{"compound": "Zr4BN3", "space_group": "Pm-3m", "method": "DFT-HSE06", "volume of the conventional unit cell [Å³]": 99.53, "number of formula units Z": 1}